Computed values

When MnGeO₃ (C2/m) (double counting: following, kelvin: 600) is calculated with PBEsol+DMFT at 600 K, the magnetic ions' share of the states at the poorer edge of the gap by DMFT, taken as 0 if there is no gap or a wide band sets it is 0.0 %.
When SrCuSi (P6̄m2) is calculated with DFT-r2SCAN, the least plasma energy over polarisations is 1.68 eV, the share of sunlight that a flat surface absorbs is 40 %, the plasmonic quality −ε1/ε2 at 555 nm is 0.44, the reflectance at 555 nm is 68 % and the contrast of the reflectance between polarisations at 555 nm is 40 points.